DFT results

crystal  symmetry  method  result
columbite-type MgNb₂O₆  -  Boltzmann equation in the hybrid HSE06  coherence fraction κ_C/κ_L at 300 K (HSE06, BTE) 11.47 %; lattice thermal conductivity anisotropy ratio κ_max/κ_min at 300 K (BTE, HSE06) 1.68; HSE06-BTE phonon thermal conductivity at 300 K, minimised over all directions 4.56 W/(m K); avg. phonon linewidth/frequency (300 K, BTE, HSE06) 1.78 %; direction-averaged lattice thermal conductivity κ_lat at 300 K from the HSE06 phonon BTE 5.65 W/(m K); HSE06 mean lattice thermal conductivity κ_lat at 300 K including boundary scattering in 20 nm grains 2.79 W/(m K)
trigonal AlO₆ScTe  P321  Boltzmann equation in the hybrid HSE06  coherence fraction κ_C/κ_L at 300 K (HSE06, BTE) 5.34 %; lattice thermal conductivity anisotropy ratio κ_max/κ_min at 300 K (BTE, HSE06) 1.07; HSE06-BTE phonon thermal conductivity at 300 K, minimised over all directions 10.07 W/(m K); avg. phonon linewidth/frequency (300 K, BTE, HSE06) 1.06 %; average lattice thermal conductivity at 300 K (HSE06) 10.3 W/(m K)
tetragonal Ca₂FeLiN₂  P4₂/mnm  Boltzmann equation in the hybrid HSE06  coherence fraction κ_C/κ_L at 300 K (HSE06, BTE) 4.10 %; avg. phonon linewidth/frequency (300 K, BTE, HSE06) 1.50 %